When Tl₂BeSnSe₄ (thallium beryllium tin selenide) (No. 82) is calculated with r2SCAN+rVV10, the density-of-states mass of conduction electrons is 4.0 mₑ, the 300 K effective density of conduction-band states NC is 2e+20 cm⁻³, the spacing of the two lowest CBs is 0.46 eV, the effective mass of holes is 0.53 mₑ, the DOS effective mass m*_DOS (holes) is 0.84 mₑ and the 300 K effective density of valence-band states NV is 1.9e+19 cm⁻³.
When Na₃MoBr₇ (sodium molybdenum bromide) (No. 8) is calculated with r2SCAN+U+rVV10, the density-of-states mass of conduction electrons is 6.1 mₑ, the 300 K effective density of conduction-band states NC is 3.7e+20 cm⁻³, the energy offset of the next same-spin conduction band is 1.45 eV, the effective mass of holes is 18 mₑ, the DOS effective mass m*_DOS (holes) is 13 mₑ and the 300 K effective density of valence-band states NV is 1.1e+21 cm⁻³.
We ran DFT (r2SCAN) on KHgScF₆ (potassium mercury scandium fluoride) (No. 163) and found that its density-of-states mass of conduction electrons is 0.95 mₑ, its 300 K effective density of conduction-band states NC is 2.3e+19 cm⁻³, its spacing of the two lowest CBs is 0.30 eV, its effective mass of holes is 17 mₑ, its DOS effective mass m*_DOS (holes) is 22 mₑ and its 300 K effective density of valence-band states NV is 2.6e+21 cm⁻³.
We ran DFT (r2SCAN) on Ra3Cm2MoO9 (P-3m1) and found that its density-of-states mass of conduction electrons is 3.6 mₑ, its 300 K effective density of conduction-band states NC is 1.7e+20 cm⁻³, its energy offset of the next same-spin conduction band is 0.11 eV, its effective mass of holes is 5.8 mₑ, its DOS effective mass m*_DOS (holes) is 14 mₑ and its 300 K effective density of valence-band states NV is 1.3e+21 cm⁻³.
When Cd2 Ni6 O18 Pb1 Te3 (No. 176) is calculated with r2SCAN+U, the density-of-states mass of conduction electrons is 0.67 mₑ, the 300 K effective density of conduction-band states NC is 1.4e+19 cm⁻³, the energy offset of the next same-spin conduction band is 0.75 eV, the effective mass of holes is 11 mₑ, the DOS effective mass m*_DOS (holes) is 14 mₑ and the 300 K effective density of valence-band states NV is 1.4e+21 cm⁻³.
When Rb₃Np₂PuSe₆ (rubidium neptunium plutonium selenide) (No. 12) is calculated with r2SCAN+rVV10, the density-of-states mass of conduction electrons is 7.9 mₑ, the 300 K effective density of conduction-band states NC is 5.5e+20 cm⁻³, the energy offset of the next same-spin conduction band is 0.05 eV, the energy distance to the bottom of the conduction band of opposite spin is 0.82 eV, the effective mass of holes is 2.0 mₑ and the DOS effective mass m*_DOS (holes) is 4.5 mₑ.
We ran r2SCAN+rVV10 on FrPaBr6 (R-3m) and found that its density-of-states mass of conduction electrons is 31 mₑ, its 300 K effective density of conduction-band states NC is 4.3e+21 cm⁻³, its spacing of the two lowest CBs is 0.23 eV, its effective mass of holes is 2.2 mₑ, its DOS effective mass m*_DOS (holes) is 5.5 mₑ and its 300 K effective density of valence-band states NV is 3.2e+20 cm⁻³.
We ran r2SCAN+U on Cr3(P2O7)2 (P-1) and found that its density-of-states mass of conduction electrons is 6.3 mₑ, its 300 K effective density of conduction-band states NC is 4e+20 cm⁻³, its energy offset of the next same-spin conduction band is 0.01 eV, its energy distance to the bottom of the conduction band of opposite spin is 0.83 eV, its effective mass of holes is 18 mₑ and its DOS effective mass m*_DOS (holes) is 8.9 mₑ.
We ran r2SCAN+U on inverse spinel nickel aluminate (No. 91) and found that its density-of-states mass of conduction electrons is 8.3 mₑ, its 300 K effective density of conduction-band states NC is 6e+20 cm⁻³, its energy offset of the next same-spin conduction band is 0.01 eV, its effective mass of holes is 9.2 mₑ, its DOS effective mass m*_DOS (holes) is 11 mₑ and its 300 K effective density of valence-band states NV is 9.2e+20 cm⁻³.
We ran r2SCAN+rVV10 on Rb₂Tl₂SnCl₆ (rubidium thallium tin chloride) (No. 12) and found that its density-of-states mass of conduction electrons is 0.77 mₑ, its 300 K effective density of conduction-band states NC is 1.7e+19 cm⁻³, its spacing of the two lowest CBs is 0.60 eV, its effective mass of holes is 2.1 mₑ, its DOS effective mass m*_DOS (holes) is 5.3 mₑ and its 300 K effective density of valence-band states NV is 3.1e+20 cm⁻³.
We ran r2SCAN+rVV10 on beta-krypton difluoride and found that its density-of-states mass of conduction electrons is 8.3 mₑ, its 300 K effective density of conduction-band states NC is 6e+20 cm⁻³, its spacing of the two lowest CBs is 0.00 eV, its effective mass of holes is 2.2 mₑ, its DOS effective mass m*_DOS (holes) is 2.4 mₑ and its 300 K effective density of valence-band states NV is 9.4e+19 cm⁻³.
We ran r2SCAN+U on B5 Ce1 O10 Zn1 (No. 14) and found that its density-of-states mass of conduction electrons is 17 mₑ, its 300 K effective density of conduction-band states NC is 1.8e+21 cm⁻³, its energy offset of the next same-spin conduction band is 0.00 eV, its energy distance to the bottom of the conduction band of opposite spin is 0.85 eV, its DOS effective mass m*_DOS (holes) is 24 mₑ and its 300 K effective density of valence-band states NV is 2.9e+21 cm⁻³.
We ran DFT (r2SCAN) on NASICON-type sodium titanium phosphate and found that its density-of-states mass of conduction electrons is 17 mₑ, its 300 K effective density of conduction-band states NC is 1.7e+21 cm⁻³, its spacing of the two lowest CBs is 0.00 eV, its effective mass of holes is 1.9 mₑ, its DOS effective mass m*_DOS (holes) is 2.2 mₑ and its 300 K effective density of valence-band states NV is 8.1e+19 cm⁻³.
When At1 H1 O1 Ra2 (No. 12) is calculated with r2SCAN+rVV10, the density-of-states mass of conduction electrons is 0.89 mₑ, the 300 K effective density of conduction-band states NC is 2.1e+19 cm⁻³, the spacing of the two lowest CBs is 0.23 eV, the effective mass of holes is 3.3 mₑ, the DOS effective mass m*_DOS (holes) is 4.8 mₑ and the 300 K effective density of valence-band states NV is 2.6e+20 cm⁻³.
When SrCeAg2Br8 (P-1) is calculated with r2SCAN+rVV10, the density-of-states mass of conduction electrons is 32 mₑ, the 300 K effective density of conduction-band states NC is 4.6e+21 cm⁻³, the spacing of the two lowest CBs is 0.09 eV, the effective mass of holes is 2.7 mₑ, the DOS effective mass m*_DOS (holes) is 4.4 mₑ and the 300 K effective density of valence-band states NV is 2.3e+20 cm⁻³.
We ran r2SCAN+U on NaVMo₂O₈ (sodium vanadium molybdenum oxide) (No. 12) and found that its density-of-states mass of conduction electrons is 3.6 mₑ, its 300 K effective density of conduction-band states NC is 1.7e+20 cm⁻³, its energy offset of the next same-spin conduction band is 0.64 eV, its energy distance to the bottom of the conduction band of opposite spin is 0.55 eV, its effective mass of holes is 5.6 mₑ and its DOS effective mass m*_DOS (holes) is 6.0 mₑ.
When Rb2AgSbS4 (P21/c) is calculated with r2SCAN+rVV10, the density-of-states mass of conduction electrons is 0.46 mₑ, the 300 K effective density of conduction-band states NC is 7.9e+18 cm⁻³, the spacing of the two lowest CBs is 0.19 eV, the effective mass of holes is 2.9 mₑ, the DOS effective mass m*_DOS (holes) is 3.5 mₑ and the 300 K effective density of valence-band states NV is 1.6e+20 cm⁻³.
When C₄H₄CuO₆ (No. 18) is calculated with r2SCAN+rVV10, the density-of-states mass of conduction electrons is 12 mₑ, the 300 K effective density of conduction-band states NC is 1.1e+21 cm⁻³, the energy offset of the next same-spin conduction band is 0.00 eV, the energy distance to the bottom of the conduction band of opposite spin is 2.59 eV, the effective mass of holes is 8.4 mₑ and the DOS effective mass m*_DOS (holes) is 4.0 mₑ.
We ran DFT (r2SCAN) on La₂UPuN₆ (lanthanum uranium plutonium nitride) (No. 14) and found that its density-of-states mass of conduction electrons is 2.6 mₑ, its 300 K effective density of conduction-band states NC is 1e+20 cm⁻³, its energy offset of the next same-spin conduction band is 0.05 eV, its energy distance to the bottom of the conduction band of opposite spin is 0.56 eV, its effective mass of holes is 4.0 mₑ and its DOS effective mass m*_DOS (holes) is 3.9 mₑ.
We ran r2SCAN+rVV10 on KLu(C₂O₄)₂·4H₂O (No. 88) and found that its density-of-states mass of conduction electrons is 5.2 mₑ, its 300 K effective density of conduction-band states NC is 3e+20 cm⁻³, its spacing of the two lowest CBs is 0.02 eV, its effective mass of holes is 4.8 mₑ, its DOS effective mass m*_DOS (holes) is 15 mₑ and its 300 K effective density of valence-band states NV is 1.4e+21 cm⁻³.
We ran r2SCAN+rVV10 on Ba₂CaNpS₆ (barium calcium neptunium sulfide) (No. 14) and found that its density-of-states mass of conduction electrons is 5.9 mₑ, its 300 K effective density of conduction-band states NC is 3.6e+20 cm⁻³, its energy offset of the next same-spin conduction band is 0.00 eV, its effective mass of holes is 7.9 mₑ, its DOS effective mass m*_DOS (holes) is 11 mₑ and its 300 K effective density of valence-band states NV is 9.1e+20 cm⁻³.
When Tl4ScPu3S8 (R-3m) is calculated with r2SCAN+rVV10, the density-of-states mass of conduction electrons is 20 mₑ, the 300 K effective density of conduction-band states NC is 2.3e+21 cm⁻³, the energy offset of the next same-spin conduction band is 0.00 eV, the effective mass of holes is 35 mₑ, the DOS effective mass m*_DOS (holes) is 15 mₑ and the 300 K effective density of valence-band states NV is 1.4e+21 cm⁻³.
We ran r2SCAN+U on CsRb₂UF₆ (cesium rubidium uranium fluoride) (No. 146) and found that its density-of-states mass of conduction electrons is 0.39 mₑ, its 300 K effective density of conduction-band states NC is 6.1e+18 cm⁻³, its energy offset of the next same-spin conduction band is 1.89 eV, its energy distance to the bottom of the conduction band of opposite spin is 0.06 eV, its DOS effective mass m*_DOS (holes) is 44 mₑ and its 300 K effective density of valence-band states NV is 7.3e+21 cm⁻³.
When K1 Rb1 S1 Se1 (No. 156) is calculated with r2SCAN+rVV10, the density-of-states mass of conduction electrons is 0.63 mₑ, the 300 K effective density of conduction-band states NC is 1.2e+19 cm⁻³, the spacing of the two lowest CBs is 2.27 eV, the effective mass of holes is 2.3 mₑ, the DOS effective mass m*_DOS (holes) is 3.9 mₑ and the 300 K effective density of valence-band states NV is 2e+20 cm⁻³.
We ran r2SCAN+rVV10 on C13H13FO4S (P-1) and found that its density-of-states mass of conduction electrons is 5.0 mₑ, its 300 K effective density of conduction-band states NC is 2.8e+20 cm⁻³, its spacing of the two lowest CBs is 0.15 eV, its effective mass of holes is 7.4 mₑ, its DOS effective mass m*_DOS (holes) is 6.5 mₑ and its 300 K effective density of valence-band states NV is 4.1e+20 cm⁻³.
We ran r2SCAN+rVV10 on K2AgBi (Cmcm) and found that its density-of-states mass of conduction electrons is 0.24 mₑ, its 300 K effective density of conduction-band states NC is 2.9e+18 cm⁻³, its spacing of the two lowest CBs is 0.13 eV, its effective mass of holes is 1.9 mₑ, its DOS effective mass m*_DOS (holes) is 2.0 mₑ and its 300 K effective density of valence-band states NV is 7e+19 cm⁻³.
We ran DFT (r2SCAN) on In1 O11 P3 Pb2 (No. 14) and found that its density-of-states mass of conduction electrons is 4.5 mₑ, its 300 K effective density of conduction-band states NC is 2.4e+20 cm⁻³, its spacing of the two lowest CBs is 0.00 eV, its effective mass of holes is 12 mₑ, its DOS effective mass m*_DOS (holes) is 7.5 mₑ and its 300 K effective density of valence-band states NV is 5.1e+20 cm⁻³.
We ran r2SCAN+U on BaCo₂V₂O₈ (barium cobalt vanadate) (No. 148) and found that its density-of-states mass of conduction electrons is 7.4 mₑ, its 300 K effective density of conduction-band states NC is 5.1e+20 cm⁻³, its energy offset of the next same-spin conduction band is 0.17 eV, its effective mass of holes is 5.3 mₑ, its DOS effective mass m*_DOS (holes) is 11 mₑ and its 300 K effective density of valence-band states NV is 9e+20 cm⁻³.
When CoRhF6 (P-1) is calculated with r2SCAN+U, the density-of-states mass of conduction electrons is 8.4 mₑ, the 300 K effective density of conduction-band states NC is 6.1e+20 cm⁻³, the energy offset of the next same-spin conduction band is 2.07 eV, the effective mass of holes is 7.9 mₑ, the DOS effective mass m*_DOS (holes) is 10 mₑ and the 300 K effective density of valence-band states NV is 8.5e+20 cm⁻³.
We ran DFT (r2SCAN) on CsGd(SO4)2 (R32) and found that its density-of-states mass of conduction electrons is 28 mₑ, its 300 K effective density of conduction-band states NC is 3.8e+21 cm⁻³, its energy offset of the next same-spin conduction band is 0.00 eV, its energy distance to the bottom of the conduction band of opposite spin is 1.65 eV, its effective mass of holes is 15 mₑ and its DOS effective mass m*_DOS (holes) is 17 mₑ.
We ran r2SCAN+rVV10 on C5H6N4OS (C2/c) and found that its density-of-states mass of conduction electrons is 2.6 mₑ, its 300 K effective density of conduction-band states NC is 1e+20 cm⁻³, its spacing of the two lowest CBs is 0.03 eV, its effective mass of holes is 11 mₑ, its DOS effective mass m*_DOS (holes) is 6.9 mₑ and its 300 K effective density of valence-band states NV is 4.5e+20 cm⁻³.
When SrBeUN₃ (strontium beryllium uranium nitride) (No. 11) is calculated with DFT (r2SCAN), the density-of-states mass of conduction electrons is 4.4 mₑ, the 300 K effective density of conduction-band states NC is 2.4e+20 cm⁻³, the energy offset of the next same-spin conduction band is 0.01 eV, the effective mass of holes is 47 mₑ, the DOS effective mass m*_DOS (holes) is 19 mₑ and the 300 K effective density of valence-band states NV is 2.1e+21 cm⁻³.